With r²SCAN, we obtain for ZrTaV2Ge2 [P4mm] a total magnetic moment per formula unit of 0.00 μB.

With PBEsol+SOC, we obtain for Ni2CoGa [F-43m] (remark: another spin order may be lower) a net moment of 1.71 μB/formula unit.

Calculations on IrTi6As2 [No. 189] with r²SCAN yield a net moment of 0.00 μB/formula unit.

Calculations on SnCoFe [No. 194] with WC yield a net moment per formula unit of 3.00 μB.

With r²SCAN+SOC, we obtain for MnLuNO [No. 123] (remark: not the ground state) a magnetic moment per formula unit of 4.92 μB.

Calculations on CsBO2 [No. 140] with r²SCAN yield a total spin moment of 0.00 μB per formula unit.

With revPBE, we obtain for Ni2Pd [No. 164] a total spin moment per formula unit of 1.68 μB.

With r²SCAN, we obtain for InGd2 [No. 194] a total magnetic moment per formula unit of 15.31 μB.

Calculations on IrSiAs [No. 31] with r²SCAN+rVV10 yield a total spin moment per formula unit of 0.00 μB.

With r²SCAN+rVV10, we obtain for CrTiNa2Te4 [No. 10] (remark: another spin order may be lower) a magnetic moment of 4.0 μB per formula unit.

Calculations on Au2In2TeSe3 [C2] with r²SCAN+rVV10 yield a magnetic moment per formula unit of 0.00 μB.

Calculations on GaInTl2Te4 [No. 121] with r²SCAN+rVV10 yield a total magnetization per formula unit of 0.00 Bohr magnetons.

Calculations on ZnNa2SiO4 [No. 82] with HSE yield a total magnetic moment of 0.00 μB per formula unit.

Calculations on Cd3Na2Cl8 [No. 166] with r²SCAN+rVV10 yield a total magnetic moment of 0.00 μB/formula unit.

With BLYP, we obtain for Cd2Fe3Ti [No. 123] (remark: doubtful; another spin order may be lower) a total magnetization per formula unit of 4.92 Bohr magnetons.

Calculations on Np2Ru3Si [R-3m] with r²SCAN yield a magnetic moment of 6.2 μB per formula unit.

With r²SCAN+rVV10, we obtain for RbAuSe [Cmcm] a magnetic moment of 0.00 μB/formula unit.

With r²SCAN, we obtain for InZn2Rh4Fe [No. 123] a magnetic moment per formula unit of 4.6 μB.

With GGA-PBEsol, we obtain for Ag2NiRu [No. 225] (remark: another spin order may be lower) a net magnetic moment of 2.33 μB per formula unit.

With r²SCAN+rVV10, we obtain for PuCuCsS3 [No. 63] a net moment per formula unit of 4.00 μB.

With r²SCAN+rVV10, we obtain for ScBaON [No. 59] a total spin moment of 0.00 μB per formula unit.

With TASK, we obtain for Fe2In3 [P-3m1] (remark: another spin order may be lower) a net magnetic moment of 4.88 μB per formula unit.

Calculations on NbScC2 [No. 166] with r²SCAN+rVV10 yield a magnetic moment of 0.00 μB/formula unit.

Calculations on RhBa6I3Br2 [No. 12] with r²SCAN+rVV10 yield a net moment per formula unit of 0.00 μB.

With r²SCAN, we obtain for Fe3Ag4KF14 [No. 166] (remark: the magnetic order is undecided) a net magnetisation of 5.00 μB per formula unit.

Calculations on Fe8VSc3 [No. 160] with r²SCAN yield a magnetic moment of 13.54 μB per formula unit.

Calculations on MnCoNiLi3O6 [No. 5] with r²SCAN+U yield a total spin moment of 0.00 μB/formula unit.

With r²SCAN, we obtain for Ga3AuEu [No. 107] a net magnetic moment of 0.00 μB/formula unit.

With r²SCAN+rVV10, we obtain for CaO2H2 [No. 31] a total spin moment per formula unit of 0.00 μB.

With r²SCAN+rVV10, we obtain for γ-Ge3N4 [Fd-3m] a total spin moment of 0.00 μB per formula unit.

With GGA-PBEsol, we obtain for MnCrSb2O8 [No. 65] (remark: other calculations of this phase find no net moment) a magnetic moment of 6.72 μB per formula unit.

Calculations on VTeS [No. 12] with r²SCAN+rVV10 (remark: the magnetic order is undecided) yield a magnetic moment of 0.00 μB/formula unit.